Q: What does r²SCAN+rVV10 give for As1 B2 In2 N3 in Pmm2?
A: The cell volume V is 106.1 Å³ and the number of atoms in the cell is 8.

Task: estimate the PET-OMAD-S (machine-learned potential) result for Nb1 O5 Ta1 in I4mm.
Answer: cell volume 263.6 Å³ and number of formula units Z 2

Task: estimate the r²SCAN result for Cd1 F6 In1 Li1 in P-31c.
Answer: unit cell volume (Z = 2) 234.5 Å³

Q: What does r²SCAN give for Al1 In4 Mg3 Sr2 in P-4m2?
A: The conventional cell volume is 270.2 Å³ and the number of atoms in the cell is 10.

Q: What does LDA give for ordered PbZr0.5Ti0.5O3 in Pmm2?
A: The unit cell volume (10 atoms) is 132.0 Å³.

Task: estimate the r²SCAN result for CsScH2As2O8 in P21/c.
Answer: unit cell volume (56 atoms) 781.8 Å³

Q: What does PBE give for In2 N3 Y1 in Immm?
A: The cell volume is 162.6 Å³ and the number of formula units Z is 2.

Q: What does optB86b-vdW give for Br4 In3 Tl1 in Amm2?
A: The conventional cell volume is 514.7 Å³ and the number of atoms in the cell is 16.

Q: What does vdW-DF3-opt2 give for PtPdAgSb in F-43m?
A: The unit cell volume is 276.9 Å³ and the number of atoms in the cell is 16.

Task: estimate the r²SCAN result for Rh4 W1 in I4/mmm.
Answer: conventional cell volume 141.6 Å³, number of formula units Z 2 and volume per atom 14.16 Å³

Task: estimate the MACE-MPA-0 (machine-learned potential) result for Al2 C2 Fe3 Mo3 in P-4m2.
Answer: volume of the unit cell (Z = 1) 123.4 Å³ and volume per atom 12.34 Å³

Q: What does PET-MAD-S 1.6+D3(BJ) (machine-learned potential) give for Ge1 O2 in I41/amd?
A: The cell volume (12 atoms) is 123.0 Å³.

Task: estimate the PET-MAD-S 1.6 (machine-learned potential) result for Hf1 Ru2 Y1 in P4/mmm.
Answer: unit-cell volume (4 atoms) 73.32 Å³ and volume per atom 18.33 Å³

Q: What does HSE06 give for Be1 Cl3 Rb1 in Cmc21?
A: The conventional cell volume is 574.3 Å³, the number of formula units Z is 4 and the volume per atom is 28.72 Å³.

Q: What does r²SCANh give for Hf6 Lu2 O15 in P1?
A: The unit-cell volume (23 atoms) is 267.0 Å³.

Task: estimate the revPBE+D3 result for LaCuOTe in P4/nmm.
Answer: unit cell volume (Z = 2) 155.5 Å³

Task: estimate the PET-OMAD-S (machine-learned potential) result for D022-TiGa3 in I4/mmm.
Answer: cell volume V 121.7 Å³ and number of atoms in the cell 8

Q: What does PET-OMat-S (machine-learned potential) give for Fe1 Hf6 Sn2 in P-62m?
A: The unit-cell volume (Z = 1) is 186.9 Å³.

Q: What does r²SCAN give for Al2 Ga1 La1 Zn1 in Imm2?
A: The unit cell volume (10 atoms) is 202.1 Å³ and the volume per atom is 20.21 Å³.

Task: estimate the PBEsol result for As2 Mg2 Y1 in P-3m1.
Answer: unit cell volume (Z = 1) 109.3 Å³ and volume per atom 21.85 Å³

Task: estimate the r²SCAN result for BaSr3Cu8O16 in Cmmm.
Answer: conventional cell volume (56 atoms) 804.2 Å³

Q: What does r²SCAN give for Ba2 Bi2 Mn1 O6 in Imm2?
A: The volume of the unit cell (Z = 2) is 381.9 Å³.

Task: estimate the PBE+U result for F18 Mn2 Na6 Ti1 in P-3m1.
Answer: conventional cell volume 373.7 Å³ and number of atoms in the cell 27

Q: What does r²SCAN give for Fe1 Ni1 Pt1 in Pnma?
A: The unit cell volume is 153.6 Å³, the number of formula units Z is 4 and the volume per atom is 12.80 Å³.